Computed values

Task: estimate the PBEsol result for Ir₃Rh₇ (C2/m, No. 12).
Answer: net magnetisation 0.00 μB per formula unit

Q: What does r2SCAN give for AgP₈I (P1̄, No. 2)?
A: The magnetic moment is 0.00 μB per formula unit.

Q: What does r2SCAN give for BaZn2MoN4 (Pmn21)?
A: The net magnetic moment is 0.00 μB/formula unit.

Q: What does r2SCAN+rVV10 give for Th₃Ce₂N₆H₂ (R3̄m, No. 166)?
A: The net moment is 0.00 μB/formula unit.

Task: estimate the PBEsol result for PbFe₂Ba₃O₉ (P3̄m1, No. 164) (remark: not the ground state).
Answer: magnetic moment per formula unit 7.35 μB

Q: What does r2SCAN give for Mn2Pd6Cu (Immm)?
A: The total spin moment is 0.00 μB per formula unit.

Q: What does r2SCAN+U give for W₃MnRb₈O₁₆ (Pm, No. 6) (remark: the magnetic order is undecided)?
A: The net moment is 1.00 μB/formula unit.

Q: What does r2SCAN+rVV10 give for Al₂AgBaGe (P4/nmm, No. 129)?
A: The total magnetic moment is 0.00 μB per formula unit.

Q: What does r2SCAN+rVV10 give for La3Ac2Ni6Si6 (I4/mmm)?
A: The magnetic moment per formula unit is 0.00 μB.

Q: What does r2SCAN+D4 give for GeTe (Pnma)?
A: The total spin moment per formula unit is 0.00 μB.

Q: What does PBE give for PtPd₂Fe (Pmmm, No. 47) (remark: another spin order may be lower)?
A: The magnetic moment is 3.96 μB/formula unit.

Task: estimate the HSE06 result for HgZnSeS (R3m).
Answer: total magnetic moment per formula unit 0.00 μB

Q: What does r2SCAN+U give for Li₁₀Fe₆VP₈O₃₂ (P1, No. 1) (remark: the magnetic order is undecided)?
A: The total magnetic moment is 5.00 μB per formula unit.

Task: estimate the PBEsol result for monoclinic Cr₃Te₄.
Answer: total magnetic moment 9.66 μB per formula unit

Q: What does r2SCAN give for LaN₃ (C2/m, No. 12)?
A: The total magnetic moment per formula unit is 0.00 μB.

Q: What does r2SCAN+U give for AlCrTaO6 (P42nm)?
A: The magnetic moment per formula unit is 2.00 μB.

Q: What does r2SCAN+U give for orthorhombic yttrium nickelate?
A: The magnetic moment is 1.0 μB per formula unit.

Q: What does HSE06 give for MnSb2O6 (P321)?
A: The net magnetic moment is 0.00 μB/formula unit.

Task: estimate the PBEsol result for Ta₂VScO₈ (P2, No. 3) (remark: another spin order may be lower).
Answer: total magnetization per formula unit 2.00 Bohr magnetons

Q: What does PBE give for GdLu3S6 (R3)?
A: The total spin moment is 7.0 μB per formula unit.

Task: estimate the r2SCAN+rVV10 result for EuSn3I8 (R-3m) (remark: the magnetic order is undecided).
Answer: total magnetic moment 7.00 μB/formula unit

Q: What does r2SCAN give for Ba5Zr2P3 (P4/mmm) (remark: the magnetic order is undecided)?
A: The magnetic moment per formula unit is 0.00 μB.

Task: estimate the r2SCAN result for AuNiRb₂O₄ (Amm2, No. 38).
Answer: total magnetic moment 0.00 μB per formula unit

Q: What does r2SCAN give for AgZr₂ (I4/mmm, No. 139)?
A: The total spin moment is 0.00 μB/formula unit.